Calculated properties

Task: estimate the r2SCAN+rVV10 result for CrPSSe₃ in C2/m.
Answer: b-axis electron effective mass 0.49 m_e, CB effective mass me* at 7° from the a* direction 0.97 m_e and effective electron mass at 7° to the c direction 2.4 m_e

Task: estimate the r2SCAN+rVV10 result for Br₆CsGeTb in P312.
Answer: ab-plane effective electron mass 1.7 m_e and effective electron mass in the c direction 2.2 m_e